DFT results

Ca$_{4}$Mg$_{3}$Cu [P4/mmm, no. 123]
functional: DFT (r2SCAN)
remark: metallic, and in good metals electrons carry most of the heat
bulk-to-shear modulus ratio: 2.19
longitudinal wave speed c$_{L}$: 4.66 km/s
shear-wave speed c$_{s}$: 2.48 km/s
Debye-averaged speed of sound: 2.77 km/s
Debye temperature: 269 K
glass limit of κ$_{lat}$: 0.57 W/(m K)

BaMgAlSn$_{2}$ [I$\bar{4}$m2, no. 119]
functional: DFT (r2SCAN)
magnitude of e²qQ/h at the Mg site: 1.75 MHz
Mg NQR frequency ν$_{NQR}$ (highest line): 0.524 MHz
V$_{zz}$(Al): 0.29 ×10²¹ V/m²
η of the EFG at Al: 0.00
magnitude of e²qQ/h at the Al site: 1.03 MHz
Al NQR frequency ν$_{NQR}$ (highest line): 0.308 MHz

NiGeO$_{3}$ [R$\bar{3}$, no. 148]
functional: r2SCAN+U
NN Ge–O separation: 1.86 angstrom
NN Ni–O separation: 2.02 angstrom

Pb$_{2}$TiO(SeO$_{3}$)$_{2}$ClF [P2$_{1}$, no. 4]
functional: DFT (r2SCAN)
electron effective mass along [010]: 0.78 m_0